{"compound": "ScO (scandium monoxide)", "space_group": "#59", "method": "r2SCAN, harmonic", "softest optical mode frequency at the Γ point (r2SCAN, negative for an unstable mode) [cm^-1]": 81, "largest vibrational wavenumber at the Brillouin-zone centre (r2SCAN, LO shift omitted) [cm^-1]": 523, "min. cell-doubling phonon freq. (r2SCAN, imaginary as negative) [cm^-1]": 52, "frequency of the leading phonon instability in r²SCAN (negative, 0 if no mode is unstable) [cm^-1]": 0, "phonon cutoff frequency from r2SCAN [cm^-1]": 523, "mode-averaged phonon frequency ω_avg from the r2SCAN meta-GGA [cm^-1]": 318}
{"compound": "InAsF6", "space_group": "#148", "system": "holes", "method": "HSE06 + spin-orbit coupling", "remark": "The holes are so heavy that they may hop rather than move in bands, which the calculation assumes", "peak thermoelectric power factor per relaxation time at 300 K [×10¹⁰ W/(m K² s)]": 21, "peak thermoelectric power factor per relaxation time at 600 K [×10¹⁰ W/(m K² s)]": 29, "peak thermoelectric power factor per relaxation time at 900 K [×10¹⁰ W/(m K² s)]": 31}